| Compound | Space group | Case | Theory | Result |
|---|---|---|---|---|
| CaMg$_3$In$_2$ | C2/m | - | r2SCAN | convex hull distance ΔE$_{hull}$ 39 meV/atom; E$_{coh}$ per atom 2.26 eV per atom; Fermi-level density of states 0.34 per eV per atom; bare Sommerfeld coefficient 4.86 mJ/(mol K²); theoretical density 3.77 g/cc |
| Nb$_2$WSe$_2$S$_4$ | Cm | - | r2SCAN+rVV10 | convex hull distance ΔE$_{hull}$ 34 meV/atom; E$_{coh}$ per atom 5.43 eV per atom; Fermi-level density of states 0.25 per eV per atom; bare Sommerfeld coefficient 5.40 mJ/(mol K²); theoretical density 6.05 g/cc; energy of formation including the spin-orbit interaction -1.016 eV per atom |
| Ag$_3$ZnIn | P2$_1$3 | - | a learned potential, harmonic, at constant volume, without any electrons' part, on a structure that the potential relaxed and DFT didn't | harmonic heat capacity at 298 K by a learned potential 121.5 J/(mol K) |
| (100) TaCo$_4$Al$_3$ surface | I4/mmm | thickness t = 6.1 Å | PBEsol+DMFT | coefficient of the T-linear term in the electronic heat capacity 17.872 mJ/(mol K²) |
| Ca$_2$PtZn$_6$ | P-3m1 | - | r2SCAN | convex hull distance ΔE$_{hull}$ 39 meV/atom; E$_{coh}$ per atom 2.50 eV per atom; Fermi-level density of states 0.37 per eV per atom; bare Sommerfeld coefficient 7.92 mJ/(mol K²); theoretical density 6.89 g/cc; energy of formation including the spin-orbit interaction -0.419 eV per atom |
| Hf$_5$Co$_4$Pt | P4/mmm | - | r2SCAN | convex hull distance ΔE$_{hull}$ 46 meV/atom; E$_{coh}$ per atom 6.17 eV per atom; Fermi-level density of states 0.55 per eV per atom; bare Sommerfeld coefficient 13.0 mJ/(mol K²); theoretical density 13.38 g/cc; energy of formation including the spin-orbit interaction -0.534 eV per atom |
| TaW2Ru | F-43m | - | PBEsol+DMFT | coefficient of the T-linear term in the electronic heat capacity 6.984 mJ/(mol K²) |
| TiTaMn | Imma | - | r2SCAN | convex hull distance ΔE$_{hull}$ 123 meV/atom; E$_{coh}$ per atom 5.26 eV per atom; Fermi-level density of states 0.54 per eV per atom; bare Sommerfeld coefficient 3.81 mJ/(mol K²); theoretical density 9.78 g/cc; energy of formation including the spin-orbit interaction 0.028 eV per atom |
| Li$_2$PdIn | F-43m | - | PBEsol | lowest optical-branch frequency at the BZ center (negative for an imaginary mode) 144.3 cm⁻¹; coefficient of linear expansion at 300 K averaged over the three principal axes 17.56 10⁻⁶/K; macroscopic Grüneisen parameter at 300 K 1.498; constant-pressure heat capacity at 300 K 92.80 J/(mol K); S(298.15 K) 124.48 J/(mol K) |
| WCrSi4 | C2/m | - | r2SCAN | convex hull distance ΔE$_{hull}$ 27 meV/atom; E$_{coh}$ per atom 5.28 eV per atom; Fermi-level density of states 0.08 per eV per atom; bare Sommerfeld coefficient 1.08 mJ/(mol K²); theoretical density 7.66 g/cc; energy of formation including the spin-orbit interaction -0.251 eV per atom |
| VNiRhIr | Pmmm | - | r2SCAN | convex hull distance ΔE$_{hull}$ 19 meV/atom; E$_{coh}$ per atom 5.85 eV per atom; Fermi-level density of states 0.61 per eV per atom; bare Sommerfeld coefficient 5.80 mJ/(mol K²); theoretical density 13.1 g/cc; energy of formation including the spin-orbit interaction -0.383 eV per atom |
| LaSnSbO6 | P312 | - | r2SCAN | constant-volume heat capacity (Cv, 50 K) 29.7 J/(mol K); constant-volume heat capacity (Cv, 100 K) 71.1 J/(mol K); constant-volume heat capacity (Cv, 200 K) 134.1 J/(mol K); constant-volume heat capacity (Cv, 298 K) 170.1 J/(mol K); constant-volume heat capacity (Cv, 600 K) 207.9 J/(mol K); constant-volume heat capacity (Cv, 1000 K) 217.8 J/(mol K) |